Q: What does r2SCAN+U give for monoclinic La2Ni2O5 (C2/c)?
A: The modulus of elasticity in shear is 41 GPa and the Young's modulus is 111 GPa.

Task: estimate the DFT-r2SCAN result for cubic Lu2Sn2O7 (Fd-3m).
Answer: mass density 8.47 g/cm3, energy relative to competing phases -27 meV/atom and atomisation energy per atom 5.94 eV/atom

Q: What does DFT-r2SCAN give for orthorhombic WRh2Zn2 (Cmmm)?
A: The CIELAB lightness L* is 84, the colour parameter a* is 0.00, the b* is -1 and the chroma C* is 1.

Q: What does r2SCAN+U give for tetragonal RbNa2CrO4 (I-42m)?
A: The me* in the ab plane is 4.5 m0 and the electron effective mass me* along the c direction is 7.1 m0.

Task: estimate the DFT-r2SCAN result for orthorhombic TiCuZnAl (Pmmm) (fixed TiAuZnAl cell).
Answer: softest optical mode frequency at q = 0 (negative if unstable) 107.7 1/cm

Q: What does DFT-r2SCAN give for monoclinic NiIr3Ge4 (Pm)?
A: The modulus of elasticity in shear is 78 GPa and the Young's modulus is 204 GPa.

Q: What does r2SCAN + SOC give for cubic TaPtAl (F-43m) (remark: The undoped crystal's own electrons and holes change the coefficient by 10 μV/K or more up to 10¹⁸ per cm³ at 600 K and up to 10¹⁹ at 900 K, and the second set's often at heavier doping and lower temperature too. Those values hang on the gap, and on giving electrons and holes the same relaxation time. HSE06 gives these bands a gap of 1.12 eV)?
A: The intrinsic carrier concentration at 600 K is 8.2e+16 per cm³ and the intrinsic carrier concentration at 900 K is 1.6e+18 per cm³.

Q: What does DFT-HSE06 give for monoclinic La2BN3 (P2_1/c)?
A: The calculated smallest direct band-gap energy Eg,dir is 2.18 eV and the calculated band gap with SOC is 2.17 eV.